Simulation summary

According to r2SCAN+rVV10 shifted to the HSE06 gap, RbNpH₂Br₈ (space group P1̄, triclinic) has an index of refraction at 45° to the a-axis for a wavelength of 589 nm of 2.00, a principal refractive index at 589 nm (axis inclined 26° to c) of 2.08 and a principal refractive index at 589 nm (35° from b) of 2.17.
According to HSE06 hybrid DFT, a (010)-oriented surface of ZrGe (zirconium germanide) (space group Cmcm, orthorhombic) (20.1 Å thin film) has a calculated Eg of 0.00 eV. Experiment gives bulk ZrGe (Pnma) a band gap of 0 eV (metallic, no gap).
At the r2SCAN meta-GGA level, the Zr-Rh-In compound Zr₃Rh₄In (space group Pmma, orthorhombic) shows an indium electric field gradient (Vzz) of -1.26 ×10²¹ V/m², an asymmetry parameter η of the In EFG tensor of 0.64, a modulus of the indium nuclear quadrupole coupling e²Qq/h of 23.5 MHz and a highest zero-field quadrupole resonance frequency of the In nuclei of 3.78 MHz.
According to r2SCAN meta-GGA, the Ba-Pd-In-Sn compound BaPdInSn₂ (space group I4mm, tetragonal) has a tin electric field gradient (Vzz) of 16.6 ×10²¹ V/m² and an asymmetry parameter η of the Sn EFG tensor of 0.59.
At the r2SCAN with HSE06 band edges level, a Beᵢ center in ZnBeSe₂ (zinc beryllium selenide) (space group I4̄2d, tetragonal) (remark: further charges may be stable) shows a 300 K emission peak width (FWHM) for capture of a VBM hole by the 0 charge state of 0.52 eV.
At the r2SCAN+U level, double perovskite Ca₂CoTeO₆ (for T = 300 K) shows a phononic part of the thermal conductivity for heat flow along the crystallographic a axis of 4.9 W/(m·K), a lattice thermal conductivity along the b axis of 4.8 W/(m·K) and a κL,c of 5.1 W/(m·K).
At the r2SCAN+rVV10 level, K3La2ScTe6 (space group C2/m) shows a DOS-weighted average of E − E_VBM over occupied Sc 3d states of -1.61 eV, a 5s-projected electron count per Te site in the occupied bands of 1.8, a DOS-weighted average of E − E_VBM over occupied Te 5s states of -9.86 eV, a 5p-projected electron count per Te site in the occupied bands of 4.8 and a DOS-weighted average of E − E_VBM over occupied Te 5p states of -1.46 eV.
At the rVV10 level, a neutral Pt_S center (site 2 of 8) in PtTiNb₂S₈ (platinum titanium niobium sulfide) (space group P3m1, trigonal) (36-atom supercell, referenced to the pure elements) shows an energy of formation of 2.10 eV.
According to r2SCAN+rVV10, CoHPO₃·H₂O (space group Pca2₁, orthorhombic) has a calculated Eg of 1.52 eV.
At the r2SCAN with HSE06 band edges level, a Sn_Bi center in Bi₂P₄O₁₃ (space group C2/c, monoclinic) (remark: further charges may be stable) shows a spectral width of the emission at room temperature (e⁻ capture, initial q = 0) of 0.81 eV.
At the r2SCAN meta-GGA level, the Hf-Pd-Au compound Hf₄PdAu (space group P4/mmm, tetragonal) shows a volumetric mass density of 14.23 g/cc, an energy above the lowest-energy combination of other phases of 2 meV per atom, an E_coh of 5.98 eV per atom and a density of states at the Fermi level of 0.63 per eV per atom.
At the r2SCAN meta-GGA level, Sr2ScPt4Al3 (space group P-4m2) shows a worst-axis ρ0λ of 45.2 ×10⁻¹⁶ Ω m².
At the HSE06 hybrid DFT level, CsSrRuCl₆ (cesium strontium ruthenium chloride) (space group P312, trigonal) shows a calculated Eg of 2.25 eV.
According to HSE06 hybrid DFT, CsKTeSe (space group P3m1, trigonal) (uniaxial strain ε = +2.4% along [112̄0]) has an electron effective mass of 0.35 m_e.
According to r2SCAN meta-GGA, the La-Ag-Zn compound La₃Ag₄Zn₄ (space group Immm, orthorhombic) has a plasma energy ħω_p of 3.92 eV, an rms Fermi velocity ⟨v_F²⟩^(1/2) of 4.07 ×10⁵ m/s, a product of resistivity and mean free path of 14.3 ×10⁻¹⁶ Ω m², a plasma frequency along the direction where it is lowest of 3.75 eV, a plasma frequency along the direction where it is highest of 4.13 eV and a resistivity × MFP along the best axis of 13.1 ×10⁻¹⁶ Ω m².
According to WC, YbAu2 (space group P6/mmm) has a DOS near EF (about ±0.2 eV) of 1.397 states/eV per atom and an average electron speed at the Fermi level of 2.008 10⁵ m/s.
According to Boltzmann equation in r2SCAN+rVV10, with Mg's mass set to 65.4, MgGeO₃ ilmenite (temperature: 300, grain: 20, mass of: Mg, mass: 65.4) has a mean phonon thermal conductivity κph for 20 nm grains at room temperature from the Boltzmann transport equation with r2SCAN force constants and an altered mass for one atomic species of 5.02 W/(m·K).
According to r2SCAN meta-GGA, YAgTeSe (space group P2₁, monoclinic) has a refractive index with the optical electric field at polar angle 88° from the z-axis and azimuthal angle 180° from the x-axis of 2.912, a refractive index with the optical electric field at polar angle 2° from the z-axis and azimuthal angle 0° from the x-axis of 3.023 and an index of refraction for b-polarized light of 3.051.
According to r2SCAN+U, the (100) surface of CrAsO4 (space group Imma) (ending in O (out of 3 O) over CrAsO2, from the bulk band edges) has a conduction band minimum below the vacuum level of 5.53 eV.
According to r2SCAN meta-GGA, the Pt-Zn compound Pt₂Zn₃ (space group Fdd2, orthorhombic) has a Bader partial charge averaged over Pt sites of -0.78 e and a Bader partial charge averaged over Zn sites of 0.52 e.
At the rev-vdW-DF2 level, FeAsS₄ (space group C2/m, monoclinic) (remark: not the ground state) shows a calculated Eg of 0.00 eV.
At the r2SCAN shifted to the HSE06 gap+SOC level, PbAlF₅ (lead aluminum fluoride) (space group I4/m, tetragonal) shows a direct absorption edge (α = 1 μm⁻¹) of 6.39 eV, a calculated E_onset − Eg of 0.10 eV, a direct absorption edge (α = 10 μm⁻¹) of 6.55 eV, an α at 589 nm (direct transitions only) of 0.00 per μm and an ideal solar cell efficiency for a 0.5 μm thick absorber with direct absorption only of 0.0 %.
According to HSE06 hybrid DFT, LaRhSiP (space group P4/nmm, tetragonal) has a bulk modulus B0 of 109 GPa.
At the r2SCAN meta-GGA level, K4OsO4 (space group I4/m) shows a calculated minimum vertical gap between the valence and conduction bands of 1.09 eV and a calculated E_gap with SO coupling of 0.90 eV.